Simulation summary

We ran r2SCAN+rVV10 on BiSiTe3 (#148) (evaluated at temperature T = 600 K) and found that its median v_g of heat-carrying phonons along the κ_max direction is 1.2 km/s and its median lifetime of the phonons responsible for heat conduction along the easiest heat-flow direction is 13 ps.
When K10SrSn12 (#217) is calculated with DFT-r2SCAN, the volume is 38.5 Å^3/atom.